First-principles data

Cd7S4Te3 in Imm2 / r²SCAN / unit cell volume (28 atoms): 818.9 Å³
NbNi6Si in P-6m2 / DFT-LDA / volume of the unit cell: 87.54 Å³ / number of atoms in the cell: 8
Li4Pd4Ge in I4/mmm / r2SCAN+rVV10 / unit cell volume: 243.5 Å³ / number of formula units Z: 2 / volume per atom: 13.53 Å³
GaAlNSb in P3m1 / PET-OMAD-S (machine-learned potential) / unit cell volume: 138.7 Å³ / number of atoms in the cell: 8 / volume per atom: 17.34 Å³